First-principles data

crystal & symmetry & theory & Tm [K] & heat of fusion by a potential corrected by DFT [kJ/mol] & solid-to-liquid volume change predicted by a DFT-corrected ML potential [%] & observed \\
\hline
Mn5Si3-type Zr5Si3 & P6_3/mcm & PET-MAD corrected by r²SCAN, by thermodynamic integration & 2599 & 317.6 & 5.7 & melting point 2210 °C (incongruent) \\
monoclinic WMgSr2O6 & P2_1/c & PET-MAD corrected by r²SCAN, by thermodynamic integration & 2252 & 234 & 27.5 & - \\
LiCu2Al & Fm-3m & PET-MAD corrected by r²SCAN, by thermodynamic integration & 822 & 40.8 & 8.9 & - \\
Na2ZnF4 & Pbam & PET-MAD corrected by r²SCAN, by thermodynamic integration & 872 & 67.9 & 11.8 & - \\
tetragonal Nb5Sb4 & I4/m & PET-MAD corrected by r²SCAN, by thermodynamic integration & 1800 & 286.2 & 5.5 & - \\
tetragonal Sc2Ac2SrO7 & I4/mmm & PET-MAD corrected by r²SCAN, by thermodynamic integration & 2021 & 263 & 14.0 & - \\
trigonal YNaF4 & P3 & PET-MAD corrected by r²SCAN, by thermodynamic integration & 988 & 57.0 & 16.7 & - \\
fluorite-type In2Pt & - & PET-MAD corrected by r²SCAN, by thermodynamic integration & 1343 & 78.0 & 4.6 & melting point 1039 °C (CaF2 type (C1), incongruent, peritectic) \\
Y3Ru & Pnma & PET-MAD corrected by r²SCAN, by thermodynamic integration & 1384 & 52.4 & 2.0 & - \\